Q: What does DFT (r2SCAN) give for calcite-type indium(III) borate (space group R$\bar{3}$c)?
A: The average linear thermal expansion coefficient at 1000 K is 6.8 ppm/°C and the average linear thermal expansion coefficient at 1300 K is 7.0 ppm/°C.

Task: estimate the DFT (r2SCAN) result for V$_2$B$_3$ (space group Cmcm).
Answer: average linear thermal expansion coefficient at 1000 K 8.4 ppm/°C and average linear thermal expansion coefficient at 1300 K 8.6 ppm/°C